DFT results

Q: What does r2SCAN+rVV10 give for Ba1 Bi2 Pt1 (Cmmm, no. 65)?
A: The energy above hull is 12 meV/atom, the cohesive energy is 4.11 eV/atom, the states at Fermi level is 0.14 per eV per atom, the unenhanced Sommerfeld coefficient is 1.36 mJ/(mol K²), the density is 10.16 g/cm³ and the formation energy with spin-orbit coupling is -0.689 eV/atom.

When Yb2S3 (phase not stated) is measured, the density is 6.04 g/cm³ (X-ray).
Task: estimate the r2SCAN+rVV10 result for T-type Yb₂S₃.
Answer: energy above hull 89 meV/atom, cohesive energy 4.78 eV/atom, states at Fermi level 0.36 per eV per atom, unenhanced Sommerfeld coefficient 4.20 mJ/(mol K²), density 6.05 g/cm³ and formation energy with spin-orbit coupling -2.075 eV/atom

Q: What does r2SCAN give for La1 Mg1 Pd1 (Pmma, no. 51)?
A: The energy above hull is 23 meV/atom, the cohesive energy is 3.88 eV/atom, the states at Fermi level is 0.66 per eV per atom, the unenhanced Sommerfeld coefficient is 4.65 mJ/(mol K²) and the density is 6.10 g/cm³.

Q: What does r2SCAN give for H8 Rh3 (Pm-3m, no. 221)?
A: The energy above hull is 8 meV/atom, the cohesive energy is 3.21 eV/atom, the states at Fermi level is 0.29 per eV per atom, the unenhanced Sommerfeld coefficient is 7.4 mJ/(mol K²) and the density is 7.11 g/cm³.